DFT results

Compound  System  Functional  Remark  Transition level above valence band (-1/-3) [eV]
baddeleyite-type HfO$_2$  Lu$_{Hf}$-Ca$_{Hf}$  DFT-r2SCAN  the host may rearrange around Ca_Hf–Lu_Hf(-1)  0.80